Computed values

compound & space group & method & result \\
\hline
LiNaNpSe₃ & P2₁/m & r²SCAN+rVV10 shifted to the HSE06 gap & refractive index at 589 nm for light polarized at 19° to a 2.74; b-axis refractive index at 589 nm 3.11; n(589 nm) at 20° from c 3.26 \\
Ag₃Al₂InSe₆ & I4̄ & r²SCAN+rVV10 shifted to the HSE06 gap & refractive index at 589 nm (E ⊥ c) 2.86; n_c(589 nm) 2.77 \\
AsMgS₃ & C2/m & r²SCAN+rVV10 shifted to the HSE06 gap & index of refraction at 589 nm for light polarized perpendicular to the ab-plane 2.31; index of refraction for a-polarized light (589 nm) 2.66; b-axis refractive index at 589 nm 2.66 \\
MgMnSi4O10 & P4/ncc & r²SCAN+U shifted to the HSE06 gap & refractive index at 589 nm (E ⊥ c) 1.61; n_c(589 nm) 1.60 \\
F₃O₂Os & Pc & r²SCAN+rVV10 shifted to the HSE06 gap & refractive index n for 589 nm light polarised nearly normal to the b–c plane 2.15; n(589 nm) at 6° from c 2.28; b-axis refractive index at 589 nm 2.31 \\
ZnGaF6 & R-3 & r²SCAN shifted to the HSE06 gap & refractive index at 589 nm (E ⊥ c) 1.50; n_c(589 nm) 1.54 \\
K3Al(PO4)2 & C2/m & r²SCAN shifted to the HSE06 gap & n(589 nm) at 21° from c 1.60; b-axis refractive index at 589 nm 1.61; refractive index at 589 nm for light polarized at 22° to a 1.62 \\
ordered LaI₁.₅Cl₁.₅ & P6̄ & r²SCAN+rVV10 shifted to the HSE06 gap & refractive index at 589 nm (E ⊥ c) 2.21; n_c(589 nm) 2.22 \\
O₄PuSr & C2/m & r²SCAN shifted to the HSE06 gap & index of refraction at 589 nm for light polarized perpendicular to the ab-plane 2.53; index of refraction for a-polarized light (589 nm) 2.87; b-axis refractive index at 589 nm 3.65 \\
Ca2RhH5 & I4mm & r²SCAN shifted to the HSE06 gap & refractive index at 589 nm (E ⊥ c) 2.81; n_c(589 nm) 2.70 \\
As₂In₂Sr & P2/m & r²SCAN+rVV10 shifted to the HSE06 gap & refractive index n for 589 nm light polarised nearly normal to the b–c plane 4.06; b-axis refractive index at 589 nm 4.10; n(589 nm) at 8° from c 4.33 \\
C₈H₁₈N₂O₁₂Se₂V₂ & P1̄ & r²SCAN+U+rVV10 shifted to the HSE06 gap & refractive index at 589 nm for light polarized at 35° to a 1.66; n(589 nm) at 48° from c 1.70; n(589 nm) at 43° from c 1.80 \\